DFT results

crystal	space group	functional	result
monoclinic Hg4NiF10	C2/m, #12	r2SCAN+U	mean Hg Bader volume 17.2 Å³; mean Ni Bader volume 9.6 Å³; mean F Bader volume 12.5 Å³
monoclinic CsCuMnCl5	C2/c, #15	r2SCAN+U+rVV10	mean Cs Bader volume 35.1 Å³; mean Cu Bader volume 14.1 Å³; mean Mn Bader volume 11.5 Å³; mean Cl Bader volume 30.6 Å³
orthorhombic barium tritelluride	Pmm2, #25	r2SCAN+rVV10	mean Ba Bader volume 29.3 Å³; mean Te Bader volume 39.9 Å³
monoclinic NaAg(CN)2	C2/c, #15	r2SCAN	mean Na Bader volume 8.7 Å³; mean Ag Bader volume 25.7 Å³; mean C Bader volume 13.0 Å³; mean N Bader volume 21.3 Å³
orthorhombic BeThN2	Cmcm, #63	r2SCAN	mean Be Bader volume 1.7 Å³; mean Th Bader volume 17.1 Å³; mean N Bader volume 14.2 Å³
BaBi3	Pm-3m	r2SCAN+rVV10	mean Ba Bader volume 26.3 Å³; mean Bi Bader volume 35.7 Å³
Mg3ZrAg4	P4/mmm	r2SCAN	mean Mg Bader volume 6.3 Å³; mean Zr Bader volume 16.8 Å³; mean Ag Bader volume 28.2 Å³
monoclinic RhV2Te6	C2/m, #12	r2SCAN+rVV10	mean Rh Bader volume 17.5 Å³; mean V Bader volume 11.2 Å³; mean Te Bader volume 31.7 Å³
Ba2Cu2S3	C2/m	r2SCAN+rVV10	mean Ba Bader volume 26.9 Å³; mean Cu Bader volume 18.5 Å³; mean S Bader volume 29.0 Å³
monoclinic K2Cd3F8	C2/m, #12	r2SCAN	mean K Bader volume 20.2 Å³; mean Cd Bader volume 14.9 Å³; mean F Bader volume 16.9 Å³
tetragonal CrPd3Pt12	P4/mmm, #123	r2SCAN	mean Cr Bader volume 9.2 Å³; mean Pd Bader volume 13.5 Å³; mean Pt Bader volume 15.9 Å³
C7H5BiMoO2	C2/c	r2SCAN+rVV10	mean Mo Bader volume 14.4 Å³; mean H Bader volume 6.3 Å³; mean C Bader volume 10.3 Å³; mean Bi Bader volume 40.9 Å³; mean O Bader volume 19.2 Å³